Calculated properties

crystal & space group & system & lab value & method & remark & result \\
\hline
MnPS & Pmn2$_{1}$, no. 31 & - & - & r2SCAN+SOC & - & magnetocrystalline anisotropy energy 0.10 meV per magnetic atom \\
Au$_{3}$Ag$_{3}$Pt$_{2}$ & Immm, no. 71 & - & - & r²SCAN & - & d$_{NN}$(Pt–Au) 2.83 Å; d$_{NN}$(Pt–Ag) 2.84 Å; d$_{NN}$(Ag–Au) 2.87 Å \\
Mo$_{3}$TaSSe$_{7}$ & Pm, no. 6 & - & - & r2SCAN+D3(BJ) & - & volume 20.5 Å³/atom \\
Au$_{2}$MnNb & P4/mmm, no. 123 & - & - & r²SCAN & - & lightness (L*) 81; redness (a*) -1; color parameter b* 6; CIE 1976 a,b chroma 6 \\
Zn$_{4}$Cu$_{5}$ & I4/mmm, no. 139 & - & - & r²SCAN & - & absorptive part of the interband relative permittivity at 0.5 eV 28; absorptive part of the interband relative permittivity at 0.75 eV 8.2; absorptive part of the interband relative permittivity at 1 eV 4.4; absorptive part of the interband relative permittivity at 1.25 eV 1.9; absorptive part of the interband relative permittivity at 1.5 eV 1.1; absorptive part of the interband relative permittivity at 2 eV 2.3 \\
TiVPt2 & P4/mmm & - & - & r²SCAN & - & V-projected spin moment magnitude from a calculation with spin-orbit coupling 1.80 Bohr magnetons \\
Cu$_{2}$RhMn & P4/mmm, no. 123 & - & - & r²SCAN & - & absorptive part of the interband relative permittivity at 3 eV 16; absorptive part of the interband relative permittivity at 5 eV 6.6 \\
PdNi$_{2}$Te$_{6}$ & P-31m, no. 162 & - & - & r2SCAN+rVV10 & - & absorptive part of the interband relative permittivity at 0.5 eV 81; absorptive part of the interband relative permittivity at 0.75 eV 60; absorptive part of the interband relative permittivity at 1 eV 45; absorptive part of the interband relative permittivity at 1.25 eV 40; absorptive part of the interband relative permittivity at 1.5 eV 35; absorptive part of the interband relative permittivity at 2 eV 21 \\
Al$_{4}$P$_{3}$Sb & I-42m, no. 121 & - & - & r²SCAN & - & E$_{form}$ -0.58 eV atom⁻¹ \\
C26H8Cl2F14N2O4 & P-1 & - & - & rVV10 & - & E$_{form}$ -0.74 eV atom⁻¹ \\
WZrLi$_{2}$N$_{4}$ & Pc, no. 7 & - & - & r2SCAN, of the electrons alone, at long wavelengths & - & refractive index anisotropy (Δn) 0.219; refractive index 2.535 \\
V3Si0.5Sb0.5 & Pm-3n & random alloy & - & r²SCAN & - & enthalpy of mixing 11.2 meV per atom; enthalpic interaction parameter 0.178 eV per shared site; spin magnetisation per atom 0.00 μB/atom; ρ 6.85 g/cm3; unit-cell volume increase over the Vegard value 0.4 % \\
PtAg & R-3m & (10-11) surface, 9.6 Å film & - & HSE & - & density of states N(E) averaged over approximately E$_{F}$ ± 0.2 eV 0.507 states/eV per atom \\
MnRhCoGe & F-43m & +2% uniaxial strain along [111], other dimensions held & - & HSE & - & calculated band-gap energy 0.00 eV \\
SnCdCa & P-62m, no. 189 & hole-type charge carriers & - & r2SCAN+SOC & The undoped crystal's own electrons and holes change the coefficient by 10 μV/K or more up to 10²⁰ per cm³ at 300 K, up to 10²⁰ at 600 K and up to 10²⁰ at 900 K, and the second set's often at heavier doping and lower temperature too. Those values, of which some even have their sign reversed, hang on the overlap, and on giving electrons and holes the same relaxation time. r2SCAN can close a real gap. HSE06 gives these bands no gap & S (600 K, doping 1e+18 cm⁻³) -79 uV/K; S (600 K, doping 1e+19 cm⁻³) -78 uV/K; S (600 K, doping 1e+20 cm⁻³) -64 uV/K; S (600 K, doping 1e+21 cm⁻³) 41 uV/K \\
La8CoPt2 & C2/m & - & - & r²SCAN & - & mean Bader atomic volume of lanthanum 32.4 Å3; mean Bader atomic volume of cobalt 25.6 Å3; mean Bader atomic volume of platinum 33.8 Å3 \\
Ti$_{4}$Y$_{2}$Ba$_{6}$O$_{17}$ & P6$_{3}$/mmc, no. 194 & - & - & r²SCAN & - & ΔE(VB1–VB2) 0.00 eV \\
Al$_{4}$BaO$_{7}$ & Pnma, no. 62 & (010) face, top layer BaO, then Al and, on the other side, top layer Al, then 2 O & - & r²SCAN & - & mean E$_{surf}$ 1.36 J m⁻²; height of occupied surface states above the valence-band maximum (VBM) 1.16 eV; depth of empty surface states below the conduction band minimum 0.15 eV; azimuthally averaged mean surface stress (tensile > 0) -0.6 N/m \\
chalcopyrite GaAgSe$_{2}$ & - & - & formation enthalpy = -239.4 kJ/mol (298 K, EMF) & vdW-DF2 & - & E$_{form}$ -0.45 eV atom⁻¹ \\
Sc4Ni2RhZn & R-3m & - & - & r²SCAN & metallic, and in good metals electrons carry most of the heat & B/G 2.27; longitudinal wave speed c$_{L}$ 5.53 km/s; speed of sound (transverse waves) 2.91 km/s; average elastic wave velocity v$_{m}$ 3.25 km/s; θ$_{Debye}$ 380 K; amorphous limit of the lattice thermal conductivity 0.97 W/m·K \\
TiGaI$_{4}$ & C2/m, no. 12 & - & - & r2SCAN+SOC & - & m$_{orb}$(Ti) for M ∥ [0.30 0 1] -0.044 Bohr magnetons; Ti orbital moment for magnetization along the b axis -0.054 Bohr magnetons \\
AuYBa & P4/nmm, no. 129 & - & - & r²SCAN & - & elastic shear modulus 9.4 GPa; elastic modulus 25.9 GPa; Poisson ratio 0.38; ρ 6.92 g/cm3; hydrostatic bulk modulus 35.3 GPa; universal anisotropy factor A$_{U}$ 0.85 \\
sphalerite-type CdSe & - & - & - & HSE06+SOC & - & intrinsic S at 900 K -558 uV/K \\
PbTe & Pm-3m, no. 221 & - & PbTe (Fm-3m): band gap = 0.3 eV (298 K) & OFR2 & - & calculated band-gap energy 0.00 eV \\